Calculated properties

DFT (r2SCAN) predicts that Ca2SF2 in P-3m1 has a cell volume (5 atoms) of 86.30 Å³. DFT (PBEsol) gives tin disulfide in Fd-3m, cubic a volume of the unit cell (48 atoms) of 1106 Å³.